Computed values

Task: estimate the PET-OMAD-S (machine-learned potential) result for YBiO2S (P3m1).
Answer: unit cell volume (5 atoms) 85.31 Å³

Task: estimate the r²SCAN result for BaCo2P4 (I4/mmm).
Answer: unit cell volume 241.2 Å³, number of atoms in the cell 14 and volume per atom 17.23 Å³

Q: What does r²SCAN give for Y2MgCo2 (P4/mbm)?
A: The unit cell volume is 209.7 Å³ and the number of atoms in the cell is 10.

Q: What does MEAM (force field) give for PdNi (Pm-3m)?
A: The unit cell volume is 26.16 Å³ and the number of atoms in the cell is 2.

Task: estimate the r²SCAN result for Hf5Re4In (P4/mmm).
Answer: unit cell volume (10 atoms) 183.0 Å³

Q: What does r²SCAN give for CsGaF4 (P4/mmm)?
A: The unit cell volume (Z = 1) is 97.14 Å³.

Task: estimate the SevenNet-0 (machine-learned potential) result for WMo2 (P-3m1).
Answer: unit cell volume (3 atoms) 48.16 Å³

Q: What does PBEsol give for T′-La2CuO4?
A: The unit cell volume (Z = 2) is 196.5 Å³.

Q: What does r²SCAN give for GaSCl (P2_13)?
A: The unit cell volume (Z = 16) is 1224 Å³.

Q: What does HSE06 give for HfTaPt10 (C2/m)?
A: The unit cell volume is 374.6 Å³ and the number of formula units Z is 2.

Task: estimate the MACE-MPA-0 (machine-learned potential) result for HfFe3Al2 (Cmmm).
Answer: unit cell volume (Z = 2) 157.9 Å³ and volume per atom 13.16 Å³

Task: estimate the r2SCAN+rVV10 result for TlSbH2Cl8 (P-1).
Answer: unit cell volume 314.0 Å³ and number of atoms in the cell 12

Q: What does PBEsol give for Rb2KTeH (P4/mmm)?
A: The unit cell volume is 162.7 Å³, the number of atoms in the cell is 5 and the volume per atom is 32.55 Å³.

Q: What does r²SCAN give for CsRbHfWO3(BO3)2 (Pna2_1)?
A: The unit cell volume is 827.4 Å³, the number of atoms in the cell is 60 and the volume per atom is 13.79 Å³.

Task: estimate the r²SCAN result for Rh (Im-3m).
Answer: unit cell volume (2 atoms) 28.58 Å³

Task: estimate the r²SCAN result for Sr3Rh2P (R-3c).
Answer: unit cell volume (hexagonal axes, 36 atoms) 963.4 Å³ and volume per atom 26.76 Å³